1. Ba3Lu4O9 (space group R32), electrons: r2SCAN+SOC Seebeck coefficient at 600 K (doping 1e+18 per cm³) -737 μV/K, Seebeck coefficient at 600 K (doping 1e+19 per cm³) -539 μV/K, Seebeck coefficient at 600 K (doping 1e+20 per cm³) -343 μV/K, Seebeck coefficient at 600 K (doping 1e+21 per cm³) -154 μV/K
2. NbSbF$_{10}$ (space group P-1), holes: r2SCAN+SOC (remark: The holes are so heavy that they may hop rather than move in bands, which the calculation assumes) Seebeck coefficient at 600 K (doping 1e+18 per cm³) 848 μV/K, Seebeck coefficient at 600 K (doping 1e+19 per cm³) 649 μV/K, Seebeck coefficient at 600 K (doping 1e+20 per cm³) 451 μV/K, Seebeck coefficient at 600 K (doping 1e+21 per cm³) 254 μV/K
3. SrCaSi (space group Pnma), CB electrons: r2SCAN+SOC (remark: The undoped crystal's own electrons and holes change the coefficient by 10 μV/K or more up to 10¹⁹ per cm³ at 900 K, and the second set's often at heavier doping and lower temperature too. Those values hang on the gap, and on giving electrons and holes the same relaxation time. r2SCAN usually makes a gap too narrow) Seebeck coefficient at 600 K (doping 1e+18 per cm³) -457 μV/K, Seebeck coefficient at 600 K (doping 1e+19 per cm³) -267 μV/K, Seebeck coefficient at 600 K (doping 1e+20 per cm³) -115 μV/K, Seebeck coefficient at 600 K (doping 1e+21 per cm³) -78 μV/K
4. NaSmSe$_2$ (space group R-3m), holes: r2SCAN+SOC Seebeck coefficient at 600 K (doping 1e+18 per cm³) 645 μV/K, Seebeck coefficient at 600 K (doping 1e+19 per cm³) 448 μV/K, Seebeck coefficient at 600 K (doping 1e+20 per cm³) 258 μV/K, Seebeck coefficient at 600 K (doping 1e+21 per cm³) 94 μV/K
5. ZrNbO4F (space group P2221), electrons: r2SCAN+SOC Seebeck coefficient at 600 K (doping 1e+18 per cm³) -733 μV/K, Seebeck coefficient at 600 K (doping 1e+19 per cm³) -535 μV/K, Seebeck coefficient at 600 K (doping 1e+20 per cm³) -337 μV/K, Seebeck coefficient at 600 K (doping 1e+21 per cm³) -151 μV/K
6. La2Ti2O7 (space group Cmc21), electrons: HSE06+SOC Seebeck coefficient at 600 K (doping 1e+18 per cm³) -667 μV/K, Seebeck coefficient at 600 K (doping 1e+19 per cm³) -469 μV/K, Seebeck coefficient at 600 K (doping 1e+20 per cm³) -276 μV/K, Seebeck coefficient at 600 K (doping 1e+21 per cm³) -118 μV/K
7. monoclinic Ga$_2$S$_3$, CB electrons: HSE06+SOC Seebeck coefficient at 600 K (doping 1e+19 per cm³) -232 μV/K, Seebeck coefficient at 600 K (doping 1e+20 per cm³) -88 μV/K
8. X2 phase Y$_2$SiO$_5$, CB electrons: r2SCAN+SOC Seebeck coefficient at 600 K (doping 1e+18 per cm³) -520 μV/K, Seebeck coefficient at 600 K (doping 1e+19 per cm³) -324 μV/K, Seebeck coefficient at 600 K (doping 1e+20 per cm³) -144 μV/K
9. La2Ti3O9 (space group C2/m), electrons: HSE06+SOC Seebeck coefficient at 600 K (doping 1e+18 per cm³) -617 μV/K, Seebeck coefficient at 600 K (doping 1e+19 per cm³) -419 μV/K, Seebeck coefficient at 600 K (doping 1e+20 per cm³) -227 μV/K, Seebeck coefficient at 600 K (doping 1e+21 per cm³) -69 μV/K
10. Sc$_2$O$_2$S (space group P-3m1), CB electrons: r2SCAN+SOC Seebeck coefficient at 600 K (doping 1e+18 per cm³) -621 μV/K, Seebeck coefficient at 600 K (doping 1e+19 per cm³) -423 μV/K, Seebeck coefficient at 600 K (doping 1e+20 per cm³) -231 μV/K, Seebeck coefficient at 600 K (doping 1e+21 per cm³) -80 μV/K
11. La6MgGe2S14 (space group P3), holes: r2SCAN+SOC Seebeck coefficient at 600 K (doping 1e+18 per cm³) 602 μV/K, Seebeck coefficient at 600 K (doping 1e+19 per cm³) 406 μV/K, Seebeck coefficient at 600 K (doping 1e+20 per cm³) 221 μV/K, Seebeck coefficient at 600 K (doping 1e+21 per cm³) 84 μV/K
12. orthorhombic Ca$_2$Sn, holes: HSE06+SOC Seebeck coefficient at 600 K (doping 1e+18 per cm³) 166 μV/K, Seebeck coefficient at 600 K (doping 1e+19 per cm³) 282 μV/K, Seebeck coefficient at 600 K (doping 1e+20 per cm³) 122 μV/K
13. Cs$_2$HgSe$_2$ (space group Pbam), CB electrons: r2SCAN+SOC Seebeck coefficient at 600 K (doping 1e+18 per cm³) -532 μV/K, Seebeck coefficient at 600 K (doping 1e+19 per cm³) -336 μV/K, Seebeck coefficient at 600 K (doping 1e+20 per cm³) -167 μV/K, Seebeck coefficient at 600 K (doping 1e+21 per cm³) -80 μV/K
14. Na$_4$OBr$_2$ (space group I4/mmm), holes: HSE06+SOC (remark: The holes are so heavy that they may hop rather than move in bands, which the calculation assumes) Seebeck coefficient at 600 K (doping 1e+18 per cm³) 837 μV/K, Seebeck coefficient at 600 K (doping 1e+19 per cm³) 638 μV/K, Seebeck coefficient at 600 K (doping 1e+20 per cm³) 440 μV/K, Seebeck coefficient at 600 K (doping 1e+21 per cm³) 243 μV/K
15. Sn2GeF8 (space group C2/m), holes: r2SCAN+SOC Seebeck coefficient at 600 K (doping 1e+18 per cm³) 788 μV/K, Seebeck coefficient at 600 K (doping 1e+19 per cm³) 589 μV/K, Seebeck coefficient at 600 K (doping 1e+20 per cm³) 391 μV/K, Seebeck coefficient at 600 K (doping 1e+21 per cm³) 190 μV/K
16. Sr$_2$SnBiP (space group P2$_1$/m), holes: HSE06+SOC Seebeck coefficient at 600 K (doping 1e+18 per cm³) 128 μV/K, Seebeck coefficient at 600 K (doping 1e+19 per cm³) 355 μV/K, Seebeck coefficient at 600 K (doping 1e+20 per cm³) 194 μV/K, Seebeck coefficient at 600 K (doping 1e+21 per cm³) 58 μV/K